{"compound": "trigonal InGa2Al3P6", "space_group": "No. 157", "method": "PET-MAD-S 1.6 (machine-learned potential)", "cell volume V [Å³]": 254.8, "number of atoms in the cell": 12, "volume per atom [Å³]": 21.23}
{"compound": "monoclinic Ca3NiCu", "space_group": "No. 11", "method": "r2SCAN", "unit cell volume (10 atoms) [Å³]": 253.3, "volume per atom [Å³]": 25.33}
{"compound": "tetragonal Ba2MoO4", "space_group": "No. 139", "method": "r2SCAN", "cell volume V [Å³]": 216.9, "number of formula units Z": 2}
{"compound": "triclinic Cs3AgCoO4", "space_group": "No. 1", "method": "r2SCAN", "volume of the conventional unit cell [Å³]": 214.9, "number of formula units Z": 1, "volume per atom [Å³]": 23.88}
{"compound": "KF", "space_group": "Fm-3m", "method": "PET-MAD-S 1.6+D3(BJ) (machine-learned potential)", "conventional cell volume (Z = 4) [Å³]": 147.8}
{"compound": "SrV2TlO6", "space_group": "P4/mmm", "method": "PBE+U", "unit cell volume (10 atoms) [Å³]": 119.7}
{"compound": "monoclinic CrNbSe5", "space_group": "No. 11", "method": "r2SCAN+rVV10", "cell volume [Å³]": 302.7, "number of atoms in the cell": 14}
{"compound": "cubic Hg7In", "space_group": "No. 225", "method": "HSE06", "cell volume (Z = 4) [Å³]": 872.7}